When Ba2PdInO6 (Fm-3m) is calculated with r2SCAN, the absorption cross section per unit volume of a small sphere in water from 400 to 700 nm is 13 μm²/μm³ and the absorption cross section per unit volume of a small sphere in water from 700 to 1350 nm is 3.0 μm²/μm³.
We ran r2SCAN on La3RhIr2Sn3 (P-62m) and found that its absorption cross section per unit volume of a small sphere in water from 400 to 700 nm is 13 μm²/μm³ and its absorption cross section per unit volume of a small sphere in water from 700 to 1350 nm is 5.0 μm²/μm³.
We ran r2SCAN+rVV10 on Sn3AsSe2 (C2/c) and found that its absorption cross section per unit volume of a small sphere in water from 400 to 700 nm is 8.6 μm²/μm³ and its absorption cross section per unit volume of a small sphere in water from 700 to 1350 nm is 3.9 μm²/μm³.
We ran r2SCAN on Zr2MoZn (P4/mmm) and found that its absorption cross section per unit volume of a small sphere in water from 400 to 700 nm is 10 μm²/μm³ and its absorption cross section per unit volume of a small sphere in water from 700 to 1350 nm is 6.3 μm²/μm³.
We ran r2SCAN on Sr2Pd3Sb2As (Immm) and found that its absorption cross section per unit volume of a small sphere in water from 400 to 700 nm is 18 μm²/μm³ and its absorption cross section per unit volume of a small sphere in water from 700 to 1350 nm is 9.5 μm²/μm³.
When Ba3Ge4Si2 (C2/m) is calculated with r2SCAN, the absorption cross section per unit volume of a small sphere in water from 400 to 700 nm is 10 μm²/μm³ and the absorption cross section per unit volume of a small sphere in water from 700 to 1350 nm is 5.4 μm²/μm³.
We ran r2SCAN on Ti3NbMn (C2/m) and found that its absorption cross section per unit volume of a small sphere in water from 400 to 700 nm is 10 μm²/μm³ and its absorption cross section per unit volume of a small sphere in water from 700 to 1350 nm is 3.9 μm²/μm³.
We ran r2SCAN on TiFeAl (Cmcm) and found that its absorption cross section per unit volume of a small sphere in water from 400 to 700 nm is 13 μm²/μm³ and its absorption cross section per unit volume of a small sphere in water from 700 to 1350 nm is 5.3 μm²/μm³.
We ran r2SCAN on La2Mg4RhAu (Amm2) and found that its absorption cross section per unit volume of a small sphere in water from 400 to 700 nm is 20 μm²/μm³ and its absorption cross section per unit volume of a small sphere in water from 700 to 1350 nm is 5.8 μm²/μm³.
When Sr2ScIr4Sn3 (P-4m2) is calculated with r2SCAN, the absorption cross section per unit volume of a small sphere in water from 400 to 700 nm is 16 μm²/μm³ and the absorption cross section per unit volume of a small sphere in water from 700 to 1350 nm is 6.0 μm²/μm³.
We ran r2SCAN on Cu5ZnGa2 (I4/mmm) and found that its absorption cross section per unit volume of a small sphere in water from 400 to 700 nm is 15 μm²/μm³ and its absorption cross section per unit volume of a small sphere in water from 700 to 1350 nm is 3.6 μm²/μm³.
We ran r2SCAN on Sc6GeP2Te3 (C2/m) and found that its absorption cross section per unit volume of a small sphere in water from 400 to 700 nm is 13 μm²/μm³ and its absorption cross section per unit volume of a small sphere in water from 700 to 1350 nm is 6.2 μm²/μm³.
When ScZr11 (P6/mmm) is calculated with r2SCAN, the absorption cross section per unit volume of a small sphere in water from 400 to 700 nm is 13 μm²/μm³ and the absorption cross section per unit volume of a small sphere in water from 700 to 1350 nm is 4.4 μm²/μm³.
When Zr3Ni2AuAl3 (P-62m) is calculated with r2SCAN, the absorption cross section per unit volume of a small sphere in water from 400 to 700 nm is 13 μm²/μm³ and the absorption cross section per unit volume of a small sphere in water from 700 to 1350 nm is 4.3 μm²/μm³.
When YMg3Ni8 (R3m) is calculated with r2SCAN, the absorption cross section per unit volume of a small sphere in water from 400 to 700 nm is 22 μm²/μm³ and the absorption cross section per unit volume of a small sphere in water from 700 to 1350 nm is 4.7 μm²/μm³.
We ran r2SCAN on Sc6Rh2Ga (Immm) and found that its absorption cross section per unit volume of a small sphere in water from 400 to 700 nm is 17 μm²/μm³ and its absorption cross section per unit volume of a small sphere in water from 700 to 1350 nm is 5.0 μm²/μm³.
When SrNb7O9 (P4/mmm) is calculated with r2SCAN, the absorption cross section per unit volume of a small sphere in water from 400 to 700 nm is 19 μm²/μm³ and the absorption cross section per unit volume of a small sphere in water from 700 to 1350 nm is 6.3 μm²/μm³.
We ran r2SCAN on La3Zn2Ge (P-3m1) and found that its absorption cross section per unit volume of a small sphere in water from 400 to 700 nm is 17 μm²/μm³ and its absorption cross section per unit volume of a small sphere in water from 700 to 1350 nm is 4.2 μm²/μm³.
When MgAl2Ge2 (P-3m1) is calculated with r2SCAN, the absorption cross section per unit volume of a small sphere in water from 400 to 700 nm is 3.1 μm²/μm³ and the absorption cross section per unit volume of a small sphere in water from 700 to 1350 nm is 0.31 μm²/μm³.
When YPd2Zn9 (I4_1/amd) is calculated with r2SCAN, the absorption cross section per unit volume of a small sphere in water from 400 to 700 nm is 16 μm²/μm³ and the absorption cross section per unit volume of a small sphere in water from 700 to 1350 nm is 4.1 μm²/μm³.
When YZr2Pd9 (P4/mmm) is calculated with r2SCAN, the absorption cross section per unit volume of a small sphere in water from 400 to 700 nm is 7.8 μm²/μm³ and the absorption cross section per unit volume of a small sphere in water from 700 to 1350 nm is 1.3 μm²/μm³.
We ran r2SCAN on MgAuGa5 (P4/mmm) and found that its absorption cross section per unit volume of a small sphere in water from 400 to 700 nm is 7.1 μm²/μm³ and its absorption cross section per unit volume of a small sphere in water from 700 to 1350 nm is 1.9 μm²/μm³.
We ran r2SCAN on NiPt2Zn (Cmmm) and found that its absorption cross section per unit volume of a small sphere in water from 400 to 700 nm is 15 μm²/μm³ and its absorption cross section per unit volume of a small sphere in water from 700 to 1350 nm is 4.3 μm²/μm³.
We ran r2SCAN on PdPt3Ge4 (Pm) and found that its absorption cross section per unit volume of a small sphere in water from 400 to 700 nm is 12 μm²/μm³ and its absorption cross section per unit volume of a small sphere in water from 700 to 1350 nm is 5.8 μm²/μm³.